{"formula": "AlInMgO4", "sg": "P4_122", "xc": "r2SCAN meta-GGA", "mean on-site force constant Φ_ii of Mg [N/m]": 190, "mean on-site force constant Φ_ii of In [N/m]": 315, "mean on-site force constant Φ_ii of Al [N/m]": 299, "mean on-site force constant Φ_ii of O [N/m]": 242}
{"formula": "BaP15", "sg": "P-1", "xc": "r²SCAN+rVV10", "mean on-site force constant Φ_ii of Ba [N/m]": 60, "mean on-site force constant Φ_ii of P [N/m]": 172}
{"formula": "Sn2WO5", "sg": "P21/c", "xc": "r²SCAN+rVV10", "mean on-site force constant Φ_ii of Sn [N/m]": 150, "mean on-site force constant Φ_ii of W [N/m]": 724, "mean on-site force constant Φ_ii of O [N/m]": 224}
{"formula": "scheelite-type YAsO4", "sg": "I4_1/a", "xc": "r2SCAN meta-GGA", "mean on-site force constant Φ_ii of Y [N/m]": 216, "mean on-site force constant Φ_ii of As [N/m]": 748, "mean on-site force constant Φ_ii of O [N/m]": 266}
{"formula": "ordered Sr0.25Ca0.75F2", "sg": "Pm-3m", "xc": "r2SCAN meta-GGA", "mean on-site force constant Φ_ii of Sr [N/m]": 168, "mean on-site force constant Φ_ii of Ca [N/m]": 129, "mean on-site force constant Φ_ii of F [N/m]": 86}
{"formula": "In2Se3", "sg": "Cc", "xc": "r²SCAN+rVV10", "mean on-site force constant Φ_ii of In [N/m]": 140, "mean on-site force constant Φ_ii of Se [N/m]": 113}
{"formula": "MnF4", "sg": "I4_1/a", "xc": "r²SCAN+U", "mean on-site force constant Φ_ii of Mn [N/m]": 616, "mean on-site force constant Φ_ii of F [N/m]": 176}
{"formula": "AuGaSe2", "sg": "I-42m", "xc": "r²SCAN+rVV10", "mean on-site force constant Φ_ii of Au [N/m]": 134, "mean on-site force constant Φ_ii of Ga [N/m]": 118, "mean on-site force constant Φ_ii of Se [N/m]": 139}
{"formula": "Li3GdP2", "sg": "P-3m1", "xc": "r2SCAN meta-GGA", "mean on-site force constant Φ_ii of Li [N/m]": 56, "mean on-site force constant Φ_ii of Gd [N/m]": 115, "mean on-site force constant Φ_ii of P [N/m]": 108}
{"formula": "GaMnYO5", "sg": "Pbam", "xc": "r²SCAN+U", "mean on-site force constant Φ_ii of Y [N/m]": 219, "mean on-site force constant Φ_ii of Mn [N/m]": 499, "mean on-site force constant Φ_ii of Ga [N/m]": 306, "mean on-site force constant Φ_ii of O [N/m]": 234}
{"formula": "Ga2Te5", "sg": "I4/m", "xc": "r²SCAN+rVV10", "mean on-site force constant Φ_ii of Ga [N/m]": 122, "mean on-site force constant Φ_ii of Te [N/m]": 92}
{"formula": "2-MnP4", "xc": "r2SCAN meta-GGA", "mean on-site force constant Φ_ii of Mn [N/m]": 343, "mean on-site force constant Φ_ii of P [N/m]": 246}
{"formula": "NaCsS", "sg": "P4/nmm", "xc": "r²SCAN+rVV10", "mean on-site force constant Φ_ii of Cs [N/m]": 30, "mean on-site force constant Φ_ii of Na [N/m]": 44, "mean on-site force constant Φ_ii of S [N/m]": 56}
{"formula": "AuBi2GdO6", "sg": "P2/m", "xc": "r2SCAN meta-GGA", "mean on-site force constant Φ_ii of Gd [N/m]": 160, "mean on-site force constant Φ_ii of Bi [N/m]": 198, "mean on-site force constant Φ_ii of Au [N/m]": 452, "mean on-site force constant Φ_ii of O [N/m]": 159}
{"formula": "In2Ba", "sg": "Imma", "xc": "r2SCAN meta-GGA", "mean on-site force constant Φ_ii of Ba [N/m]": 50, "mean on-site force constant Φ_ii of In [N/m]": 66}
{"formula": "Mg2Ga2S5", "sg": "P-3m1", "xc": "r²SCAN+rVV10", "mean on-site force constant Φ_ii of Mg [N/m]": 95, "mean on-site force constant Φ_ii of Ga [N/m]": 182, "mean on-site force constant Φ_ii of S [N/m]": 138}
{"formula": "Ba4OCl6", "sg": "P6_3mc", "xc": "r²SCAN+rVV10", "mean on-site force constant Φ_ii of Ba [N/m]": 88, "mean on-site force constant Φ_ii of O [N/m]": 101, "mean on-site force constant Φ_ii of Cl [N/m]": 44}
{"formula": "orthorhombic ZnCu2SiSe4", "xc": "r2SCAN meta-GGA", "mean on-site force constant Φ_ii of Cu [N/m]": 67, "mean on-site force constant Φ_ii of Zn [N/m]": 90, "mean on-site force constant Φ_ii of Si [N/m]": 222, "mean on-site force constant Φ_ii of Se [N/m]": 150}
{"formula": "ordered Cs0.5Rb0.5CaBi", "sg": "P4mm", "xc": "r²SCAN+rVV10", "mean on-site force constant Φ_ii of Cs [N/m]": 21, "mean on-site force constant Φ_ii of Rb [N/m]": 15, "mean on-site force constant Φ_ii of Ca [N/m]": 64, "mean on-site force constant Φ_ii of Bi [N/m]": 59}
{"formula": "NaB3H8", "sg": "Pmn21", "xc": "r²SCAN+rVV10", "mean on-site force constant Φ_ii of Na [N/m]": 24, "mean on-site force constant Φ_ii of B [N/m]": 465, "mean on-site force constant Φ_ii of H [N/m]": 147}
{"formula": "YNiSi3", "sg": "Cmmm", "xc": "r2SCAN meta-GGA", "mean on-site force constant Φ_ii of Y [N/m]": 147, "mean on-site force constant Φ_ii of Ni [N/m]": 197, "mean on-site force constant Φ_ii of Si [N/m]": 162}
{"formula": "MgCuP4O12", "sg": "C2/c", "xc": "r2SCAN meta-GGA", "mean on-site force constant Φ_ii of Cu [N/m]": 195, "mean on-site force constant Φ_ii of Mg [N/m]": 158, "mean on-site force constant Φ_ii of P [N/m]": 1037, "mean on-site force constant Φ_ii of O [N/m]": 400}
{"formula": "SnSr2O2Se2", "sg": "C2/m", "xc": "r2SCAN meta-GGA", "mean on-site force constant Φ_ii of Sr [N/m]": 100, "mean on-site force constant Φ_ii of Sn [N/m]": 261, "mean on-site force constant Φ_ii of O [N/m]": 164, "mean on-site force constant Φ_ii of Se [N/m]": 77}
{"formula": "Al2La6GeS14", "sg": "P3", "xc": "r2SCAN meta-GGA", "mean on-site force constant Φ_ii of La [N/m]": 117, "mean on-site force constant Φ_ii of Al [N/m]": 159, "mean on-site force constant Φ_ii of Ge [N/m]": 270, "mean on-site force constant Φ_ii of S [N/m]": 115}
{"formula": "MoGe2", "sg": "Pnma", "xc": "r2SCAN meta-GGA", "mean on-site force constant Φ_ii of Mo [N/m]": 287, "mean on-site force constant Φ_ii of Ge [N/m]": 175}
{"formula": "Mn3Cr4CmO12", "sg": "Im-3", "xc": "r²SCAN+U", "mean on-site force constant Φ_ii of Mn [N/m]": 298, "mean on-site force constant Φ_ii of Cr [N/m]": 375, "mean self-force constant of the Cm atoms [N/m]": 137, "mean on-site force constant Φ_ii of O [N/m]": 225}
{"formula": "BaMnS2O8", "sg": "R-3", "xc": "r²SCAN+U", "mean on-site force constant Φ_ii of Ba [N/m]": 78, "mean on-site force constant Φ_ii of Mn [N/m]": 126, "mean on-site force constant Φ_ii of S [N/m]": 1236, "mean on-site force constant Φ_ii of O [N/m]": 356}
{"formula": "Ba2ErSbO6", "sg": "Fm-3m", "xc": "r2SCAN meta-GGA", "mean on-site force constant Φ_ii of Ba [N/m]": 94, "mean on-site force constant Φ_ii of Er [N/m]": 277, "mean on-site force constant Φ_ii of Sb [N/m]": 586, "mean on-site force constant Φ_ii of O [N/m]": 180}
{"formula": "RbBe2F5", "sg": "C2", "xc": "r2SCAN meta-GGA", "mean on-site force constant Φ_ii of Rb [N/m]": 34, "mean on-site force constant Φ_ii of Be [N/m]": 310, "mean on-site force constant Φ_ii of F [N/m]": 164}
{"formula": "SbS2", "sg": "C2/m", "xc": "r²SCAN+rVV10", "mean on-site force constant Φ_ii of Sb [N/m]": 115, "mean on-site force constant Φ_ii of S [N/m]": 119}
{"formula": "CaRhO3", "sg": "Cmcm", "xc": "r2SCAN meta-GGA", "mean on-site force constant Φ_ii of Ca [N/m]": 127, "mean on-site force constant Φ_ii of Rh [N/m]": 486, "mean on-site force constant Φ_ii of O [N/m]": 192}
{"formula": "PdCaP2O7", "sg": "Imma", "xc": "r2SCAN meta-GGA", "mean on-site force constant Φ_ii of Ca [N/m]": 102, "mean on-site force constant Φ_ii of Pd [N/m]": 348, "mean on-site force constant Φ_ii of P [N/m]": 990, "mean on-site force constant Φ_ii of O [N/m]": 364}